With PET-MAD-S 1.6 (machine-learned potential), we obtain for Ag2PdH2 in I4/mmm a volume of the conventional unit cell (Z = 2) of 115.6 Å³.